Calculations on Zr<sub>2</sub>Ba<sub>2</sub>O<sub>5</sub> (space group P4/mmm) with r²SCAN yield a volume of 16.3 Å³/atom.

Calculations on CdYbGe (space group P-62m) with r²SCAN yield a volume of 22.2 Å³/atom.

Calculations on Hf<sub>2</sub>S<sub>2</sub>SeTe (space group Pm) (Pm order with 40% unlike pairs) with rVV10 yield a volume of 25.7 Å³/atom.

Calculations on CdCuLiGeS<sub>4</sub> (space group I-4) with r²SCAN yield a volume of 20.7 Å³/atom.

With r2SCAN+rVV10, we obtain for Ac<sub>2</sub>NSeBr (space group C2/m) a volume of 29.6 Å³/atom.

Calculations on V<sub>2</sub>Se (space group P4/nmm) with r2SCAN+D3(BJ) yield a volume of 15.4 Å³/atom.

Calculations on MgSr<sub>2</sub>RaSi<sub>2</sub>O<sub>8</sub> (space group P-3m1) with r²SCAN yield a volume of 13.4 Å³/atom.

Calculations on CsHg2AuCl8 (space group P-1) with r2SCAN+rVV10 yield a volume of 30.4 Å³/atom.

With r²SCAN, we obtain for In<sub>2</sub>PtY<sub>5</sub> (space group Pbam) a volume of 27.6 Å³/atom.

Calculations on Ga<sub>2</sub>MnBa<sub>2</sub>O<sub>6</sub> (space group R-3m) with r2SCAN+rVV10 yield a volume of 14.4 Å³/atom.

Calculations on CaFeCl5 (space group C2/c) with r²SCAN (remark: not the ground state) yield a volume of 25.8 Å³/atom.

With HSE, we obtain for BiYO<sub>4</sub> (space group P2/c) (remark: doubtful: this method may have relaxed the cell to another structure than the given one) a volume of 13.0 Å³/atom.

Calculations on C<sub>7</sub>H<sub>8</sub>O<sub>2</sub>Te (space group P-1) with r2SCAN+D3(BJ) yield a volume of 10.6 Å³/atom.

Calculations on Sn<sub>3</sub>MnCd<sub>4</sub>Ag<sub>8</sub>Se<sub>12</sub>S<sub>4</sub> (space group Cm) with r2SCAN+rVV10 yield a volume of 26.1 Å³/atom.

Calculations on SrCuMnSe3 (space group P21/m) with r²SCAN yield a volume of 22.7 Å³/atom.

Calculations on PtCuAg<sub>2</sub>O<sub>4</sub> (space group P2/m) with r²SCAN yield a volume of 13.1 Å³/atom.